DFT results

* MgZn3Se4 in I-42m: AMSET without the carriers' screening of phonons (r2SCAN's bands fitted to HSE06's, with spin-orbit coupling) fraction of hole scattering due to polar phonons in the pure crystal at 900 K 95 %, p-type power factor anisotropy at 900 K (AMSET, best-axis peak over worst-axis value at the same doping) 1.0, maximum p-type power factor along the best axis at 900 K from AMSET 13.6 μW/(cm K²), σ (p = 10¹⁹ cm⁻³, 900 K, AMSET) 10 S/cm, hole drift mobility μ computed using AMSET at a carrier density of 10¹⁹ cm⁻³ and 900 K 6 cm²/Vs